DFT-PBEsol predicts that Si3Nb2C2N3 (space group R3m) (at 16 GPa) has a calculated bandgap of 0.0 eV.

DFT-r2SCAN gives Ir$_{2}$Zn$_{2}$Ga (space group No. 127) a number of electrons in occupied 4p states per Ga atom of 2.4 and a DOS-weighted average of E − E$_{F}$ over occupied Ga 4p states of -4.62 eV.

r²SCAN+U gives LiCrPO$_{4}$ (space group No. 11) a net magnetization of 0.0 μB/atom.

DFT-r2SCAN predicts that a HfGe contact on BeTe (001) has a specific interface energy γ$_{i}$ of 1.07 J/m².

DFT-PBEsol predicts that Ti2Pt2InSb (space group I-42d) (+2.4% biaxial strain in the (001) plane) has a directionally averaged hole effective mass (harmonic mean) of 0.763 m₀, a strain energy of 13.12 meV per atom and a mean in-plane stress σ$_{∥}$ (positive = tensile) of 4.549 GPa.

DFT-r2SCAN predicts that calcium orthovanadate (space group No. 12) has an optical dielectric constant calculated with r2SCAN of 3.69.

DFT-r2SCAN gives Cs2SiH6 (space group Fm-3m) an elastic tensor component C$_{44}$ of 9.09 GPa, a polycrystalline Poisson's ratio ν (Hill average) of 0.291, a longitudinal acoustic velocity (polycrystalline average) of 3.037 km/s, a v$_{t}$ (polycrystal) of 1.648 km/s and a Debye temperature derived from elastic moduli of 212.0 K.

r²SCAN+D3(BJ)-ATM+SOC gives BaLaZn$_{2}$Si$_{2}$ (space group No. 164) (-1% (0001) biaxial strain) a DOS near E$_{F}$ (about ±0.2 eV) of 0.529 states/eV per atom, a strain energy of 2.378 meV per atom and a mean in-plane stress σ$_{∥}$ (positive = tensile) of -1.617 GPa.

DFT-HSE06 gives Ba$_{2}$Au$_{2}$Sn (space group No. 71) (+3% (100) biaxial strain) a DOS near E$_{F}$ (about ±0.2 eV) of 0.294 states/eV per atom and a mean in-plane stress σ$_{∥}$ (positive = tensile) of 1.338 GPa.

DFT-r2SCAN gives P replacing O (P$_{O}$) in glassy O-In-Ga-Zn (14.3 at.% In, 14.3 at.% Ga and 14.3 at.% Zn, balance O) (average over sites, Fermi level at the valence band maximum, references black phosphorus and molecular O$_{2}$) (remark: the same calculation in HSE06 failed its lab check; a learned potential made the glass) a ΔE$_{f}$ (charge state +1) of 3.05 eV, a ΔE$_{f}$ (charge state 0) of 5.30 eV and a ΔE$_{f}$ (charge state -1) of 6.42 eV.

DFT-r2SCAN gives Ti$_{2}$NiPtSn$_{2}$ (space group No. 6) an average Bader charge of Ti of 1.47 e, an average Bader charge of Ni of -1.14 e, an average Bader charge of Pt of -1.89 e and an average Bader charge of Sn of 0.05 e.

DFT-r2SCAN predicts that Ni$_{2}$Pt$_{6}$Ga (space group No. 136) has a Drude plasma frequency of 4.26 eV, a square root of the mean-square Fermi velocity of 3.80 ×10⁵ m/s, a ρλ of 11.4 ×10⁻¹⁶ Ω m², a minimum plasma frequency of 4.22 eV, an ω$_{p}$,max of 4.34 eV and a ρλ product along the best axis of 10.1 ×10⁻¹⁶ Ω m².